DFT results

PBEsol+DMFT gives LaRuCoSi2 (I-4m2) an electronic heat capacity coefficient of 6.095 mJ/(mol K²).
r²SCAN gives GeTiO4 (P2/c, no. 13) a lowest optical-branch frequency at the BZ center (negative for an imaginary mode) of 174.9 cm^-1, a coefficient of linear expansion at room temperature averaged over the three principal axes of 5.285 ×10⁻⁶ K⁻¹, a macroscopic Grüneisen parameter at room temperature of 1.300, a heat capacity at room temperature under constant pressure of 106.50 J/(mol K) and an entropy at 298.15 K of 83.94 J/(mol K).
r2SCAN+rVV10, harmonic, at constant volume predicts that In2CuLiTe4 (I-42m, no. 121) (element: Cu) has a CV(298 K) from r2SCAN harmonic phonons of 189.6 J/(mol K).
r²SCAN predicts that Ga9Co3Yb2 (Cmcm, no. 63) has an energy above the convex hull of 5 meV/atom, an atomization energy per atom of 3.53 eV/atom, a D(EF) of 0.64 per eV per atom, a bare electronic specific heat coefficient γ of 21.3 mJ/(mol K²), a ρ_calc of 8.91 g/cm^3 and a formation energy E_f calculated with spin–orbit coupling (SOC) of -0.410 eV/atom.
r²SCAN gives LaBa3O4 (I4/mmm, no. 139) an energy above the convex hull of 69 meV/atom, an atomization energy per atom of 5.49 eV/atom, a D(EF) of 0.23 per eV per atom, a bare electronic specific heat coefficient γ of 4.40 mJ/(mol K²) and a ρ_calc of 6.37 g/cm^3.
r²SCAN gives Ag5Zn8 with 2 of 16 Zn atoms replaced by Al a volume change vs. the unreacted elements of -0.815 %, an enthalpy of formation of -0.0260 eV/atom and an energy above the convex hull of competing phases of 0.0074 eV/atom.
r²SCAN predicts that MgRh6Si4 (P-6m2) has an energy above the convex hull of 0.0 meV/atom, an atomization energy per atom of 5.67 eV/atom, a D(EF) of 0.33 per eV per atom, a bare electronic specific heat coefficient γ of 8.6 mJ/(mol K²) and a ρ_calc of 8.12 g/cm^3.
PBEsol+DMFT predicts that a (001)-oriented Co4CaAs2 surface (P42/mnm, no. 136) (d_slab = 9.0 Å) has an electronic heat capacity coefficient of 80.64 mJ/(mol K²).
r²SCAN gives a-W–Cu (59 at.% W and 41 at.% Cu) (remark: a learned potential made the glass) a vibrational entropy at room temperature of 4.34 k_B per atom and an E_ZPE of 28.3 meV/atom.
PBEsol+DMFT predicts that BiCo2MgO6 (R3, no. 146) (under an applied pressure of 8 GPa) has an electronic heat capacity coefficient of 12.48 mJ/(mol K²).
r2SCAN+rVV10 predicts that CuBrCl3 (P-1, no. 2) has an energy above the convex hull of 75 meV/atom, an atomization energy per atom of 2.37 eV/atom, a D(EF) of 0.09 per eV per atom, a bare electronic specific heat coefficient γ of 1.10 mJ/(mol K²) and a ρ_calc of 3.42 g/cm^3.
r²SCAN predicts that Cu3Pt4Ni (I4/mmm, no. 139) has an energy above the convex hull of 20 meV/atom, an atomization energy per atom of 5.03 eV/atom, a D(EF) of 0.67 per eV per atom, a bare electronic specific heat coefficient γ of 12.64 mJ/(mol K²), a ρ_calc of 15.97 g/cm^3 and a formation energy E_f calculated with spin–orbit coupling (SOC) of -0.138 eV/atom.
PBEsol+DMFT gives Mn3N (P-6m2, no. 187) an electronic heat capacity coefficient of 9.244 mJ/(mol K²).
PBEsol+DMFT predicts that Ga2CoIr2FeZr2 (P-4m2, no. 115) has an electronic heat capacity coefficient of 23.488 mJ/(mol K²).
r²SCAN predicts that ZnCuZrHf (F-43m, no. 216) has an energy above the convex hull of 89 meV/atom, an atomization energy per atom of 4.52 eV/atom, a D(EF) of 0.80 per eV per atom, a bare electronic specific heat coefficient γ of 7.52 mJ/(mol K²), a ρ_calc of 9.40 g/cm^3 and a formation energy E_f calculated with spin–orbit coupling (SOC) of -0.161 eV/atom.
PBEsol+DMFT predicts that Ru2Ba4SO7 (C2/m, no. 12) has an electronic heat capacity coefficient of 40.11 mJ/(mol K²).
r²SCAN predicts that Al2Ru3Zr (P4/mmm, no. 123) has an energy above the convex hull of 45 meV/atom, an atomization energy per atom of 5.98 eV/atom, a D(EF) of 0.61 per eV per atom, a bare electronic specific heat coefficient γ of 8.58 mJ/(mol K²) and a ρ_calc of 8.47 g/cm^3.
r²SCAN gives Pd2Hf3Si3 (Cmcm, no. 63) an energy above the convex hull of 35 meV/atom, an atomization energy per atom of 6.08 eV/atom, a D(EF) of 0.34 per eV per atom, a bare electronic specific heat coefficient γ of 6.40 mJ/(mol K²), a ρ_calc of 10.54 g/cm^3 and a formation energy E_f calculated with spin–orbit coupling (SOC) of -0.912 eV/atom.
r2SCAN+rVV10 predicts that minyulite (KAl2(PO4)2(OH)·4H2O) has a CV at 50 K of 40 J/(mol K), a CV at 100 K of 124 J/(mol K), a CV at 200 K of 262 J/(mol K), a CV at 298 K of 351 J/(mol K), a CV at 600 K of 494 J/(mol K) and a CV at 1000 K of 567 J/(mol K).
r²SCAN predicts that MAX-phase AlHf2C has an energy above the convex hull of 24 meV/atom, an atomization energy per atom of 6.75 eV/atom, a D(EF) of 0.27 per eV per atom, a bare electronic specific heat coefficient γ of 2.52 mJ/(mol K²), a ρ_calc of 9.94 g/cm^3 and a formation energy E_f calculated with spin–orbit coupling (SOC) of -0.772 eV/atom. When it is measured, the density is 9.94 g/cm³ (theoretical density from lattice parameters).
r2SCAN+U gives CrBiGeO6 (P42nm, no. 102) a vib. entropy (50 K) of 6.3 J/(mol K), a vib. entropy (100 K) of 30.6 J/(mol K), a vib. entropy (200 K) of 92.7 J/(mol K), a vib. entropy (298 K) of 150.3 J/(mol K), a vib. entropy (600 K) of 282.6 J/(mol K) and a vib. entropy (1000 K) of 390.6 J/(mol K).
r²SCAN gives Al2Cu (I4/mmm, no. 139) an energy above the convex hull of 123 meV/atom, an atomization energy per atom of 3.78 eV/atom, a D(EF) of 0.34 per eV per atom, a bare electronic specific heat coefficient γ of 2.40 mJ/(mol K²) and a ρ_calc of 4.58 g/cm^3. Measurements on Al2Cu (I4/mcm) find a density of 4.35 g/cm³.
r²SCAN gives MnCr2MoB4 (Pmm2, no. 25) an energy above the convex hull of 35 meV/atom, an atomization energy per atom of 5.50 eV/atom, a D(EF) of 0.49 per eV per atom, a bare electronic specific heat coefficient γ of 9.20 mJ/(mol K²) and a ρ_calc of 6.94 g/cm^3.
r²SCAN predicts that AuAgPt (P3m1, no. 156) has an energy above the convex hull of 20 meV/atom, an atomization energy per atom of 4.03 eV/atom, a D(EF) of 0.37 per eV per atom, a bare electronic specific heat coefficient γ of 2.58 mJ/(mol K²), a ρ_calc of 16.78 g/cm^3 and a formation energy E_f calculated with spin–orbit coupling (SOC) of -0.037 eV/atom.
r²SCAN predicts that YSc3B4O12 (P-1, no. 2) has a CV at 50 K of 30 J/(mol K), a CV at 100 K of 112 J/(mol K), a CV at 200 K of 240 J/(mol K), a CV at 298 K of 316 J/(mol K), a CV at 600 K of 424 J/(mol K) and a CV at 1000 K of 468 J/(mol K).
r²SCAN gives FeTiHf (Imma, no. 74) an energy above the convex hull of 20 meV/atom, an atomization energy per atom of 5.37 eV/atom, a D(EF) of 0.47 per eV per atom, a bare electronic specific heat coefficient γ of 3.36 mJ/(mol K²), a ρ_calc of 9.53 g/cm^3 and a formation energy E_f calculated with spin–orbit coupling (SOC) of -0.137 eV/atom.
r²SCAN gives Mn3Ge (Pm-3n) an energy above the convex hull of 74 meV/atom, an atomization energy per atom of 3.47 eV/atom, a D(EF) of 0.57 per eV per atom, a bare electronic specific heat coefficient γ of 5.40 mJ/(mol K²) and a ρ_calc of 7.04 g/cm^3. When Mn3Ge (phase not stated) is measured, the Sommerfeld coefficient is 22.48 mJ/(mol K²) (single crystal, fit over 2-15 K, low-temperature specific heat).
r²SCAN gives Ru3Sr2B5 (C2, no. 5) an energy above the convex hull of 21 meV/atom, an atomization energy per atom of 5.75 eV/atom, a D(EF) of 0.26 per eV per atom, a bare electronic specific heat coefficient γ of 6.2 mJ/(mol K²) and a ρ_calc of 6.11 g/cm^3.
r²SCAN predicts that Mn8TaZr3 (Cm, no. 8) has an energy above the convex hull of 47 meV/atom, an atomization energy per atom of 4.34 eV/atom, a D(EF) of 0.73 per eV per atom, a bare electronic specific heat coefficient γ of 20.6 mJ/(mol K²), a ρ_calc of 7.75 g/cm^3 and a formation energy E_f calculated with spin–orbit coupling (SOC) of -0.104 eV/atom.
r²SCAN gives Ga2Pt2Ti3 (C2/m, no. 12) an energy above the convex hull of 90 meV/atom, an atomization energy per atom of 5.19 eV/atom, a D(EF) of 0.39 per eV per atom, a bare electronic specific heat coefficient γ of 6.51 mJ/(mol K²), a ρ_calc of 10.17 g/cm^3 and a formation energy E_f calculated with spin–orbit coupling (SOC) of -0.742 eV/atom.
PBEsol+DMFT gives AlCr4Mo (F-43m, no. 216) an electronic heat capacity coefficient of 10.662 mJ/(mol K²).
r²SCAN gives Zn2Ag4Mg2Ba3 (P-3m1, no. 164) an energy above the convex hull of 88 meV/atom, an atomization energy per atom of 2.34 eV/atom, a D(EF) of 0.61 per eV per atom, a bare electronic specific heat coefficient γ of 15.9 mJ/(mol K²) and a ρ_calc of 5.26 g/cm^3.